Computed values

Calculations on AgPd4Se8 (F-43m) with r²SCAN yield an energy above the ground-state hull of 36 meV/atom, a cohesive energy E_c of 3.31 eV atom⁻¹, a density of states at the Fermi energy of 0.45 per eV per atom, a Sommerfeld parameter γ from the bare DOS at E_F of 13.8 mJ/(mol K²) and a density ρ of 6.47 g/cm^3. With PBEsol+DMFT, we obtain for RePd6Au2 (C2/m) a γ_el of 18.441 mJ/(mol K²). Calculations on amorphous W60Zr40 with r²SCAN (remark: a learned potential made the glass) yield a phonon entropy at 300 K of 4.63 k_B per atom and a phonon zero-point energy of 25.3 meV/atom. Calculations on Zr2Si (I4/mcm) with r²SCAN yield a C_p(300 K) of 69.9 J/(mol K), a gravimetric heat capacity (T = 300 K) of 0.332 J/g·K and a C_el of 0.9 J/(mol K). With r2SCAN, harmonic, we obtain for LuOSe (C2/m) (element: Se) an edge wavenumber ratio ν_high/ν_low for the first gap in the r2SCAN lattice vibration spectrum (1 in the absence of a gap) of 1.32, a r2SCAN ZPE of 42.3 meV/atom, an entropy of lattice vibrations at 298 K at the r2SCAN level of 87.3 J/(mol K), a centroid of the Se-projected phonon DOS calculated with r2SCAN of 162 cm^-1, a mean force constant of Se (r2SCAN) of 146 N/m and a square root of the one-axis MSD of selenium atoms at 0 K calculated with the r²SCAN functional of 0.0399 Å. Calculations on MgNb4Ru5 (P4/mmm) with r²SCAN yield an energy above the ground-state hull of 52 meV/atom, a cohesive energy E_c of 6.19 eV atom⁻¹, a density of states at the Fermi energy of 0.76 per eV per atom, a Sommerfeld parameter γ from the bare DOS at E_F of 17.9 mJ/(mol K²) and a density ρ of 9.53 g/cm^3. With r²SCAN, we obtain for Mg2ZrZn (P4mm) an energy above the ground-state hull of 43 meV/atom, a cohesive energy E_c of 2.76 eV atom⁻¹, a density of states at the Fermi energy of 0.49 per eV per atom, a Sommerfeld parameter γ from the bare DOS at E_F of 4.64 mJ/(mol K²) and a density ρ of 4.24 g/cm^3. With r²SCAN, we obtain for NiCo3Se4 (P-43m) an energy above the ground-state hull of 73 meV/atom, a cohesive energy E_c of 3.86 eV atom⁻¹, a density of states at the Fermi energy of 0.33 per eV per atom, a Sommerfeld parameter γ from the bare DOS at E_F of 6.16 mJ/(mol K²) and a density ρ of 5.77 g/cm^3. With PBEsol+DMFT, we obtain for the (111) surface of NbW (Fd-3m) (11.1 Å film) a γ_el of 4.418 mJ/(mol K²). With PBEsol+DMFT, we obtain for a (100)-oriented film of Sc4TiAs5 (~8 Å thick ({310} of the parent cubic lattice), outermost Sc replaced by Mg) a γ_el of 2.60 mJ/(mol K²). With r²SCAN, we obtain for TlBa2Cu2AmO7 (Pmm2) an energy above the ground-state hull of 31 meV/atom, a cohesive energy E_c of 4.75 eV atom⁻¹, a density of states at the Fermi energy of 0.19 per eV per atom, a Sommerfeld parameter γ from the bare DOS at E_F of 5.9 mJ/(mol K²), a density ρ of 8.37 g/cm^3 and an E_form (SOC) of -1.981 eV atom⁻¹. With r²SCAN, we obtain for amorphous Co75B12Mo8Ga5 (remark: a learned potential made the glass; some cells are partly ordered) a phonon entropy at 300 K of 3.34 k_B per atom and a phonon zero-point energy of 42.4 meV/atom. Calculations on W5Mo4Cr (P4/mmm) with r²SCAN yield an energy above the ground-state hull of 50 meV/atom, a cohesive energy E_c of 6.54 eV atom⁻¹, a density of states at the Fermi energy of 0.52 per eV per atom, a Sommerfeld parameter γ from the bare DOS at E_F of 12.3 mJ/(mol K²), a density ρ of 14.65 g/cm^3 and an E_form (SOC) of 0.052 eV atom⁻¹. With r2SCAN+rVV10, we obtain for AgInSnSe4 (I-4) a constant-volume heat capacity at 50 K of 77.0 J/(mol K), a constant-volume heat capacity at 100 K of 128.1 J/(mol K), a constant-volume heat capacity at 200 K of 159.6 J/(mol K), a constant-volume heat capacity at 298 K of 167.3 J/(mol K), a constant-volume heat capacity at 600 K of 172.9 J/(mol K) and a constant-volume heat capacity at 1000 K of 173.6 J/(mol K). With r²SCAN, we obtain for Zr6MnRu5 (Immm) an energy above the ground-state hull of 31 meV/atom, a cohesive energy E_c of 6.33 eV atom⁻¹, a density of states at the Fermi energy of 0.26 per eV per atom, a Sommerfeld parameter γ from the bare DOS at E_F of 7.4 mJ/(mol K²) and a density ρ of 8.95 g/cm^3. With PBEsol+DMFT, we obtain for TiFeCoSi (P42/mmc) a γ_el of 8.872 mJ/(mol K²). Calculations on AgNi3Sn3 (Cm) with PBEsol+DMFT yield a γ_el of 8.386 mJ/(mol K²). Calculations on Zr5Te4 (I4/m) with a learned potential, harmonic, at constant volume, without any electrons' part, on a structure that the potential relaxed and DFT didn't yield a MLIP harmonic C_V(298 K) of 214.2 J/(mol K). Calculations on InPO4·H2O (P-1) with r²SCAN yield a constant-volume heat capacity at 50 K of 20.7 J/(mol K), a constant-volume heat capacity at 100 K of 54.0 J/(mol K), a constant-volume heat capacity at 200 K of 100.8 J/(mol K), a constant-volume heat capacity at 298 K of 131.4 J/(mol K), a constant-volume heat capacity at 600 K of 176.4 J/(mol K) and a constant-volume heat capacity at 1000 K of 197.1 J/(mol K). Calculations on Ta3VCr7Al (P3m1) with r²SCAN yield an energy above the ground-state hull of 155 meV/atom, a cohesive energy E_c of 4.66 eV atom⁻¹, a density of states at the Fermi energy of 0.66 per eV per atom, a Sommerfeld parameter γ from the bare DOS at E_F of 18.7 mJ/(mol K²), a density ρ of 10.04 g/cm^3 and an E_form (SOC) of 0.052 eV atom⁻¹. Calculations on Cs2Li2GeO4 (P-1) with r2SCAN, quasi-harmonic to first order, at constant pressure, with the electrons' part, if any yield a C_p(300 K) from r2SCAN of 181.8 J/(mol K). With r²SCAN, we obtain for CaPd2Al (Pmmn) an energy above the ground-state hull of 62 meV/atom, a cohesive energy E_c of 4.26 eV atom⁻¹, a density of states at the Fermi energy of 0.31 per eV per atom, a Sommerfeld parameter γ from the bare DOS at E_F of 2.88 mJ/(mol K²) and a density ρ of 5.80 g/cm^3. Calculations on Nb2AuAl (I4/mmm) with PBEsol+DMFT yield a γ_el of 7.968 mJ/(mol K²). With r²SCAN, we obtain for HfCoRhSn (F-43m) an energy above the ground-state hull of 4 meV/atom, a cohesive energy E_c of 5.57 eV atom⁻¹, a density of states at the Fermi energy of 0.15 per eV per atom, a Sommerfeld parameter γ from the bare DOS at E_F of 1.44 mJ/(mol K²), a density ρ of 11.77 g/cm^3 and an E_form (SOC) of -0.617 eV atom⁻¹. With r²SCAN, we obtain for Lu2Ru2O7 (Fd-3m) a constant-volume heat capacity at 50 K of 36 J/(mol K), a constant-volume heat capacity at 100 K of 88 J/(mol K), a constant-volume heat capacity at 200 K of 168 J/(mol K), a constant-volume heat capacity at 298 K of 211 J/(mol K), a constant-volume heat capacity at 600 K of 255 J/(mol K) and a constant-volume heat capacity at 1000 K of 267 J/(mol K). Calculations on In2Te5 (I4/m) with PET-OMAD-S (machine-learned potential) yield a lowest zone-centre optic mode frequency (negative when imaginary) of 38.45 cm^-1, an α_V/3 (300 K) of 15.04 ×10⁻⁶ K⁻¹, an in-plane (⊥ c) coefficient of linear thermal expansion at 300 K of 9.554 ×10⁻⁶ K⁻¹, an α_c at 300 K of 26.01 ×10⁻⁶ K⁻¹, a Grüneisen parameter at 300 K of 0.844 and a heat capacity at constant pressure (300 K) of 172.62 J/(mol K). With r2SCAN+rVV10, we obtain for Al2O3–SiO2–BaO glass (25.8 mol% Al2O3, 44 mol% SiO2, 30.2 mol% BaO) (remark: a learned potential made the glass) a phonon entropy at 300 K of 2.13 k_B per atom and a phonon zero-point energy of 87.2 meV/atom. With r²SCAN, we obtain for CaPd4GaSn2 (R-3m) an energy above the ground-state hull of 85 meV/atom, a cohesive energy E_c of 4.09 eV atom⁻¹, a density of states at the Fermi energy of 0.38 per eV per atom, a Sommerfeld parameter γ from the bare DOS at E_F of 7.20 mJ/(mol K²), a density ρ of 8.46 g/cm^3 and an E_form (SOC) of -0.608 eV atom⁻¹. Calculations on SrLaAgS3 (P21/m) with r2SCAN+rVV10 yield an entropy of lattice vibrations at 50 K of 28.8 J/(mol K), an entropy of lattice vibrations at 100 K of 80.4 J/(mol K), an entropy of lattice vibrations at 200 K of 162.0 J/(mol K), an entropy of lattice vibrations at 298 K of 216.6 J/(mol K), an entropy of lattice vibrations at 600 K of 318.0 J/(mol K) and an entropy of lattice vibrations at 1000 K of 393.6 J/(mol K). Calculations on Sc9HfAl2 (P4/mmm) with r²SCAN yield an energy above the ground-state hull of 68 meV/atom, a cohesive energy E_c of 4.28 eV atom⁻¹, a density of states at the Fermi energy of 0.92 per eV per atom, a Sommerfeld parameter γ from the bare DOS at E_F of 25.9 mJ/(mol K²), a density ρ of 3.90 g/cm^3 and an E_form (SOC) of -0.131 eV atom⁻¹. With r²SCAN, we obtain for Sc3SnO (Pm-3m) an energy above the ground-state hull of 79 meV/atom, a cohesive energy E_c of 5.25 eV atom⁻¹, a density of states at the Fermi energy of 1.03 per eV per atom, a Sommerfeld parameter γ from the bare DOS at E_F of 12.10 mJ/(mol K²), a density ρ of 5.14 g/cm^3 and an E_form (SOC) of -1.612 eV atom⁻¹. Calculations on Sc5Co4Ga (P4/mmm) with PBEsol+DMFT yield a γ_el of 24.17 mJ/(mol K²).